Simulation summary

SCAN predicts that cubic barium stannate (Pm-3m, No. 221) has a unit cell volume (5 atoms) of 71.03 Å³ and a volume per atom of 14.21 Å³.

PET-OMAD-S (machine-learned potential) gives beryllium cadmium telluride (Be<sub>3</sub>CdTe<sub>4</sub>) (P-43m, No. 215) a cell volume V of 199.7 Å³ and a number of atoms in the cell of 8.

r²SCAN+rVV10 predicts that lithium lead antimonide (LiPbSb) (P4/nmm, No. 129) has a unit-cell volume (Z = 2) of 152.9 Å³.

SevenNet-0 (machine-learned potential) predicts that antiperovskite Ca<sub>3</sub>NBi has a unit cell volume of 119.0 Å³ and a number of atoms in the cell of 5.

HISS predicts that CrNi3Se2S2 (Cmm2) has a conventional cell volume (16 atoms) of 288.8 Å³.

PET-MAD-S 1.6 (machine-learned potential) gives intermetallic CaMgZn<sub>2</sub>Cd (I-4m2, No. 119) a unit-cell volume (10 atoms) of 216.2 Å³.

HSE06 predicts that intermetallic CaMg<sub>5</sub>Al<sub>2</sub> (C2/m, No. 12) has a unit-cell volume (Z = 2) of 373.9 Å³.

r²SCAN+U+rVV10 gives V<sub>3</sub>OI<sub>7</sub> (P3m1, No. 156) a cell volume V of 340.2 Å³, a number of atoms in the cell of 11 and a volume per atom of 30.93 Å³.

PET-OMat-S (machine-learned potential) predicts that Al<sub>3</sub>PAsSb (P3m1, No. 156) has a conventional cell volume (6 atoms) of 148.0 Å³.

vdW-DF2 gives ZrSnSe4 (P2/c) a cell volume of 356.0 Å³ and a number of formula units Z of 2.

r2SCAN predicts that Pb<sub>3</sub>GeO<sub>5</sub> (Pmc2<sub>1</sub>, No. 26) has a cell volume V of 294.1 Å³ and a number of formula units Z of 2.

PBEsol gives tantalum titanium carbide (TaTiC<sub>2</sub>) (Pmmn, No. 59) a volume of the conventional unit cell (Z = 2) of 83.78 Å³ and a volume per atom of 10.47 Å³.

PBEsol predicts that La<sub>3</sub>Tl<sub>3</sub>S<sub>3</sub>Te<sub>2</sub>Se (Cm, No. 8) has a cell volume V (Z = 2) of 747.5 Å³.

r2SCAN predicts that zirconium germanide (Zr<sub>5</sub>Ge<sub>3</sub>) (P6<sub>3</sub>/mcm, No. 193) has a unit cell volume of 317.8 Å³ and a number of atoms in the cell of 16.

HSE12s predicts that intermetallic NiInSn (I4/mmm, No. 139) has a volume of the conventional unit cell of 230.1 Å³ and a number of atoms in the cell of 12.

LDA predicts that Hg<sub>3</sub>S<sub>2</sub>Se (P3m1, No. 156) has a volume of the conventional unit cell of 154.6 Å³ and a number of atoms in the cell of 6.

vdW-DF2 predicts that intermetallic Pt<sub>6</sub>SnPb (P4/mmm, No. 123) has a cell volume V (8 atoms) of 154.1 Å³.

GFN1-xTB (tight binding) predicts that titanium vanadium tungsten carbide (Ti<sub>3</sub>VWC<sub>5</sub>) (R3m, No. 160) has a unit cell volume (hexagonal axes) of 279.0 Å³ and a number of formula units Z of 3.

PBE predicts that α-molybdenum diboride (P6/mmm, No. 191) has a unit cell volume of 26.37 Å³ and a number of formula units Z of 1.

rVV10 gives titanium zirconium molybdenum selenide (Ti<sub>2</sub>ZrMoSe<sub>8</sub>) (C2/m, No. 12) a conventional cell volume (24 atoms) of 553.9 Å³.

PET-MAD-S 1.6 (machine-learned potential) predicts that intermetallic SrCa<sub>3</sub>Hg<sub>2</sub>Sn<sub>2</sub> (P-4m2, No. 115) has a unit-cell volume of 232.2 Å³ and a number of formula units Z of 1.

SevenNet-l3i5 (machine-learned potential) predicts that Hf<sub>3</sub>Ge<sub>3</sub>N<sub>8</sub> (R-3m, No. 166) has a cell volume (hexagonal axes) of 500.8 Å³ and a number of formula units Z of 3.

r²SCAN+U gives Li<sub>2</sub>Mn<sub>2</sub>(PO<sub>4</sub>)<sub>3</sub> (P2<sub>1</sub>/c, No. 14) a unit cell volume of 838.3 Å³ and a number of formula units Z of 4.

AFQMC predicts that B1 strontium oxide has a volume of the conventional unit cell (8 atoms) of 136.9 Å³ and a volume per atom of 17.11 Å³.